First-principles data

Stillinger-Weber (force field) gives S2SeTe2Zn5 in Cm, monoclinic a volume of 23.9 Å³/atom.